Computed values

Sn$_5$O$_6$ in #14 by r2SCAN+rVV10 => phonon contribution to the entropy (T = 50 K) 34 J/(mol K), phonon contribution to the entropy (T = 100 K) 94 J/(mol K), phonon contribution to the entropy (T = 200 K) 199 J/(mol K), phonon contribution to the entropy (T = 298 K) 282 J/(mol K), phonon contribution to the entropy (T = 600 K) 452 J/(mol K), phonon contribution to the entropy (T = 1000 K) 586 J/(mol K)
Cs3NaPb4 in Cmcm by r2SCAN meta-GGA => phonon contribution to the entropy (T = 50 K) 149.6 J/(mol K), phonon contribution to the entropy (T = 100 K) 266.4 J/(mol K), phonon contribution to the entropy (T = 200 K) 398.4 J/(mol K), phonon contribution to the entropy (T = 298 K) 476.8 J/(mol K), phonon contribution to the entropy (T = 600 K) 615.2 J/(mol K), phonon contribution to the entropy (T = 1000 K) 716.8 J/(mol K)
Ba$_2$GaTaO$_6$ in #225 by PET-OMAD-S (machine-learned potential) => lowest optical phonon frequency at Γ (imaginary shown as negative) 122.1 cm⁻¹, isotropically averaged linear thermal expansion coefficient (TEC) at 300 K 9.816 10⁻⁶/K, Grüneisen γ(300 K) 1.808, C$_p$ at 300 K 208.8 J/(mol K), entropy at 298.15 K 231.2 J/(mol K)
TiTa$_2$VC$_4$ in #10 by r2SCAN meta-GGA => E_above_hull 53 meV/atom, cohesive energy 7.70 eV/atom, total density of states (TDOS) at E$_F$ 0.31 per eV per atom, γ$_{band}$ 5.76 mJ/(mol K²), density 10.15 g/cm³, DFT+SOC formation energy -0.732 eV/atom
Ca$_2$Pt$_5$Si$_2$ in #123 by r2SCAN meta-GGA => E_above_hull 77 meV/atom, cohesive energy 5.62 eV/atom, total density of states (TDOS) at E$_F$ 0.33 per eV per atom, γ$_{band}$ 7.02 mJ/(mol K²), density 12 g/cm³, DFT+SOC formation energy -0.932 eV/atom
BaSrO2 in R-3m by r2SCAN, harmonic => r2SCAN ratio of the top to the bottom of the first phonon gap (1 if gapless) 1, zero-point vibrational energy (ZPVE) from the r2SCAN meta-GGA 35.2 meV/atom, vibrational contribution to the entropy at 298 K using the r²SCAN functional 126.8 J/(mol K)
amorphous Ni50Ta30B20 by r2SCAN meta-GGA (remark: a learned potential made the glass) => vibrational entropy S$_{vib}$ at 300 K 3.39 k_B per atom, ZPE 45.4 meV/atom
TmOs$_2$Si$_2$ in #139 by r2SCAN meta-GGA (remark: 4f levels left out) => E_above_hull 0.0 meV/atom, total density of states (TDOS) at E$_F$ 0.53 per eV per atom, γ$_{band}$ 6.20 mJ/(mol K²), density 12.29 g/cm³, DFT+SOC formation energy -0.782 eV/atom